tetragonal strontium zinc vanadium oxide (SrZnVO4) (I4mm) | GGA-PBE | volume of the conventional unit cell (14 atoms): 176.5 Å³ | volume per atom: 12.60 Å³
SrAg2ZrF8 (I422) | r²SCAN | unit-cell volume (Z = 2): 355.2 Å³ | volume per atom: 14.80 Å³
orthorhombic platinum palladium silicide (Pt3PdSi2) (Amm2) | GGA-PBEsol | unit cell volume: 514.1 Å³ | number of formula units Z: 6
orthorhombic potassium calcium bismuth oxide (KCa2BiO5) (Immm) | HSE06 | unit cell volume (18 atoms): 276.9 Å³
orthorhombic intermetallic RhPtNiAl3 (Amm2) | GGA-PBEsol | unit cell volume: 157.5 Å³ | number of formula units Z: 2
SrB6 (Pm-3m) | r²SCAN | unit-cell volume: 73.59 Å³ | number of formula units Z: 1
tetragonal yttrium zirconium arsenide (YZrAs) (I4/mmm) | r2SCAN+D3(BJ) | conventional cell volume: 260.7 Å³ | number of atoms in the cell: 12 | volume per atom: 21.73 Å³
In2Al3As2Sb3 (R3m) | r²SCAN | volume of the unit cell (hexagonal axes): 870.0 Å³ | number of atoms in the cell: 30 | volume per atom: 29.00 Å³
rhombohedral SnGeSi4 (R-3m) | r²SCAN | cell volume V (hexagonal axes, 36 atoms): 821.2 Å³
tetragonal intermetallic Nb2IrRh (P4/mmm) | GGA-PBEsol | unit-cell volume (Z = 1): 61.81 Å³
tetragonal cesium rubidium chloride (CsRbCl2) (P4/mmm) | GGA-PBEsol | cell volume V: 127.2 Å³ | number of formula units Z: 1 | volume per atom: 31.80 Å³
orthorhombic barium mercury tin sulfide (BaHgSnS4) (Ama2) | r2SCAN+rVV10 | cell volume: 781.5 Å³ | number of formula units Z: 4
monoclinic zirconium hafnium aluminum nitride (Zr4HfAlN6) (C2/m) | PET-OMat-S (machine-learned potential) | cell volume (Z = 2): 312.0 Å³ | volume per atom: 13.00 Å³
orthorhombic neodymium silver telluride (Nd5AgTe4) (Immm) | r2SCAN+rVV10 | volume of the conventional unit cell: 625.4 Å³ | number of atoms in the cell: 20 | volume per atom: 31.27 Å³
orthorhombic strontium calcium lutetium oxide (SrCaLu4O8) (Amm2) | SevenNet-l3i5 (machine-learned potential) | cell volume V: 388.1 Å³ | number of atoms in the cell: 28
tetragonal intermetallic Sc2Co (I4/mcm) | r²SCAN | unit cell volume (12 atoms): 224.9 Å³ | volume per atom: 18.74 Å³
cubic cesium cadmium mercury chloride (Cs2CdHgCl6) (Fm-3m) | LDA | cell volume V: 1091 Å³ | number of formula units Z: 4 | volume per atom: 27.28 Å³
orthorhombic WReTiNbS8 (Pmm2) | LDA | cell volume V (Z = 1): 206.7 Å³
Ge | rSCAN | cell volume V (8 atoms): 184.0 Å³
MgSiPAs (R3m) | LAK | unit-cell volume (hexagonal axes): 274.0 Å³ | number of atoms in the cell: 12 | volume per atom: 22.84 Å³
rhombohedral GeSc2Se2Te2 (R-3m) | r2SCAN+rVV10 | unit-cell volume (hexagonal axes, 21 atoms): 606.5 Å³ | volume per atom: 28.88 Å³
KSnAlF6 (P1) | r²SCAN | cell volume: 128.9 Å³ | number of atoms in the cell: 9
BaSn3 (P63/mmc) | GGA-PBE | volume of the unit cell (Z = 2): 259.4 Å³ | volume per atom: 32.42 Å³
tetragonal yttrium platinum germanide (YPt2Ge2) (I4/mmm) | GGA-PBEsol | unit cell volume: 181.5 Å³ | number of atoms in the cell: 10